Simulation summary

| Formula | Symmetry | Method | Position of the strongest infrared absorption band [cm-1] | Band strength A of the most intense IR absorption [km/mol] | Total IR intensity [km/mol] | Highest longitudinal-optic (LO) polar mode frequency [cm-1] |
|---|---|---|---|---|---|---|
| BaSn(SO4)2 | No. 147 | r2SCAN | 1042 | 5892 | 9738 | 1170 |
| CoIrF6 | R-3 | r2SCAN+U and HSE06 | 554 | 1086 | 2118 | 648 |
| AgMg2InTe4 | No. 121 | r2SCAN+rVV10 and r2SCAN | 246 | 597 | 1459 | 281 |
| AgIn5Se4S4 | P-42m | r2SCAN+rVV10 and r2SCAN | 252 | 1145 | 3462 | 325 |
| Zn2V3O8 | C2/m | r2SCAN+U and HSE06 | 294 | 3521 | 16198 | 825 |
| Ba3Ga4O9 | No. 2 | r2SCAN | 624 | 825 | 8665 | 760 |
| AuAsF6 | Ia-3 | r2SCAN | 647 | 1204 | 1848 | 707 |
| PbAlO(BO3) | Pnma | r2SCAN | 1248 | 1792 | 6445 | 1361 |
| Ca3AsBr3 | Pm-3m | r2SCAN+rVV10 and r2SCAN | 178 | 1341 | 1806 | 259 |
| Ag2Co3F8 | C2/m | r2SCAN+U and HSE06 | 368 | 586 | 2560 | 480 |
| cadmium phosphinate (Cd(H2PO2)2) | No. 15 | r2SCAN+rVV10 and r2SCAN | 1172 | 1314 | 4156 | 2432 |
| Ba2CuTeO6 | No. 2 | r2SCAN and HSE06 | 354 | 833 | 6459 | 720 |
| YBiO4 | No. 13 | r2SCAN | 355 | 843 | 4700 | 644 |
| HgBeS2 | No. 8 | r2SCAN | 441 | 385 | 2116 | 591 |
| Li8TaO6 | No. 2 | r2SCAN and HSE06 | 548 | 1527 | 8931 | 793 |
| CsLi2BS3 | No. 62 | r2SCAN | 862 | 748 | 2586 | 900 |
| La4Co3FeO12 | No. 2 | r2SCAN+U and HSE06 | 402 | 2441 | 20718 | 701 |
| manganese tetraphosphide (MnP4) | No. 9 | r2SCAN | 358 | 452 | 2752 | 537 |
| silver(I) selenate (Ag2SeO4) | No. 70 | r2SCAN | 804 | 582 | 2493 | 853 |
| Zn2In2S5 | No. 186 | r2SCAN+rVV10 and r2SCAN | 229 | 816 | 3113 | 410 |
| cadmium tetraphosphide (CdP4) | No. 14 | r2SCAN | 135 | 138 | 650 | 462 |
| tetragonal samarium orthovanadate | No. 141 | r2SCAN | 790 | 2797 | 5690 | 960 |
| TiNb3O6 | No. 148 | r2SCAN+U | 622 | 5608 | 15581 | 752 |
| C5A3 (Ca5Al6O14) | No. 36 | r2SCAN | 751 | 2113 | 15747 | 945 |
| pyrochlore lutetium dititanate | No. 227 | r2SCAN | 375 | 5356 | 18839 | 729 |
| barium zinc oxide (BaZnO2) | No. 63 | r2SCAN | 285 | 589 | 2391 | 661 |
| PbGaO(BO3) | No. 62 | r2SCAN | 1235 | 1858 | 6104 | 1341 |
| YBi(PO4)2 | No. 119 | r2SCAN | 961 | 4093 | 11517 | 1167 |
| Mg3Cr2Si3O12 garnet | - | r2SCAN+U and HSE06 | 841 | 4403 | 15945 | 1030 |
| Mg(HSO4)2 | P21/c | r2SCAN | 3283 | 2753 | 10097 | 3358 |
| CsAu3S2 | No. 164 | r2SCAN+rVV10 and r2SCAN | 307 | 167 | 263 | 338 |
| ZnAl4O7 | C2/c | r2SCAN | 567 | 1275 | 7958 | 975 |